Formula & Space group & System & Theory & Remark & Result \\
\hline
Cu2HgS2Se2Si & #5 & - & r2SCAN+SOC & The undoped crystal's own electrons and holes change the coefficient by 10 μV/K or more up to 10¹⁸ per cm³ at 600 K and up to 10¹⁹ at 900 K, and the second set's often at heavier doping and lower temperature too. Those values, of which some even have their sign reversed, hang on the gap, and on giving electrons and holes the same relaxation time. r2SCAN usually makes a gap too narrow. HSE06 gives these bands a gap of 1.19 eV & intrinsic thermopower along the third most conductive direction at 300 K -684 uV/K; intrinsic thermopower along the third most conductive direction at 600 K -287 uV/K; intrinsic thermopower along the third most conductive direction at 900 K -166 uV/K \\
full-Heusler Co2MnGe (100)/cubic Laves phase PrMg2 (100) interface & - & - & r2SCAN+rVV10 & - & work of separation (WoS) 2.64 J/m²; shortest nearest-neighbour distance across the interface 2.55 angstrom; contact potential difference V_CPD 1.20 eV \\
wurtzite AlN & - & Ca–vacancy defect pair (Ca_Al–V_Al) & HSE & the host may rearrange around Ca_Al–v_Al(0); Ca_Al–v_Al can rearrange into a lower defect & net spin moment at charge 0 0 μ_B \\
Ag2AuCa5 & #140 & - & r²SCAN & - & C11 54.9 GPa; C12 26.3 GPa; C13 29.7 GPa; C33 41.5 GPa; C44 15.9 GPa; C66 13.8 GPa \\
Li2Se3Sn & #9 & - & r2SCAN+SOC & - & 900 K thermoelectric power (TEP) without doping -459 uV/K \\
AgCsPSe3 & #14 & - & r2SCAN+rVV10 & - & E_above_hull 0.0 meV/atom; cohesive energy of the solid 3.23 eV per atom; crystallographic density Dx 4.78 g/cc \\
P in Co at 400 K & - & - & r²SCAN & - & free energy of solute segregation to grain boundaries -1.166 eV; E_seg,min -1.377 eV; ΔV per solute atom -0.524 Å^3 \\
Cs4F12Pb3Sr & #229 & - & r²SCAN & - & conduction-band effective mass 0.61 mₑ \\
Ba2BiNbO6 & #12 & - & r2SCAN+D3(BJ) & - & lowest q = 0 optical phonon frequency ν_opt (minus sign if imaginary) 57.87 cm-1; average electronic part of the relative permittivity 5.472; direction-averaged n(0) 2.339 \\
CuIn3La4 & #25 & under uniaxial strain of +1% in the [010] direction & HSE & - & average volume per atom 31.4 A^3/atom \\
FeNiSe4 & #12 & Co replacing Ni (Co_Ni), 1 of 6 replaced & r2SCAN+rVV10 & - & unit-cell parameter a 12.07 angstrom; b-axis lattice constant 3.525 angstrom; unit-cell parameter c 6.136 angstrom; ⟨d⟩ from the doped site to its 6 NNs 2.368 angstrom; relative change in volume per atom 0.543 % \\
Fe6Ga2B & P31m & - & PBEsol+DMFT & - & highest long-lived on-site d-electron moment in the paramagnetic (PM) phase 1.858 μ_B; largest instantaneous d-electron local moment 2.351 μ_B \\
AuNiZr & #107 & - & r²SCAN & - & average volume per atom 16.6 A^3/atom \\
GeMn2Se4 & #62 & - & r²SCAN & - & EFG Vzz (Ge) -1.31 ×10²¹ V/m²; ηQ(Ge) 0.39; magnitude of CQ(Ge) 6.23 MHz; max. NQR freq. (Ge) 1.03 MHz \\
Al2CuFe & #123 & - & r²SCAN & - & ΔEf -0.25 eV per atom \\
ErLiS2 & #166 & hole carriers & HSE & - & thermoelectric power (TEP) at 900 K with doping of 1e+18 per cubic centimetre 717 uV/K; thermoelectric power (TEP) at 900 K with doping of 1e+19 per cubic centimetre 519 uV/K; thermoelectric power (TEP) at 900 K with doping of 1e+20 per cubic centimetre 323 uV/K; thermoelectric power (TEP) at 900 K with doping of 1e+21 per cubic centimetre 152 uV/K \\
AuGd2Mg3Pd2Y & #38 & - & r²SCAN & - & magnitude of the spin contribution to the gadolinium magnetic moment in the presence of SOC 7.17 μ_B \\
Ni4O9Ta2 & #165 & - & r2SCAN+U & - & E_above_hull 17 meV/atom; crystallographic density Dx 7.73 g/cc; formation energy with SOC -2.151 eV per atom \\
Ba2GaGeN & P21/m & O on N's site & r2SCAN+rVV10 with HSE06 band edges & further charges may be stable & ε(0/+) − Ev 0.37 eV; Ec − ε(0/+) 0.01 eV \\
Au6CaPd5 & #65 & - & r²SCAN & - & absorptive part of the interband relative permittivity at 3 eV 12; absorptive part of the interband relative permittivity at 5 eV 5.4 \\
cubic MgAg (110)/monoclinic CaTiSiO5 (100) interface & - & - & r2SCAN+rVV10 & - & shortest nearest-neighbour distance across the interface 1.96 angstrom; potential step due to the interface dipole 0.27 eV \\
P6/mmm ScB2(10-11) on Fm-3m CaS(100) & - & - & r2SCAN+rVV10 & this method failed a lab check: work of separation & work of separation (WoS) 0.84 J/m² \\
CuAg2Au & P4/nmm & - & r²SCAN & - & absorptive part of the interband relative permittivity at 0.5 eV 95; absorptive part of the interband relative permittivity at 0.75 eV 30; absorptive part of the interband relative permittivity at 1 eV 9.9; absorptive part of the interband relative permittivity at 1.25 eV 4.7; absorptive part of the interband relative permittivity at 1.5 eV 2.6; absorptive part of the interband relative permittivity at 2 eV 2.3 \\
Mo4Se5Te3 & #156 & - & rVV10 & - & lowest q = 0 optical phonon frequency ν_opt (minus sign if imaginary) 15.24 cm-1 \\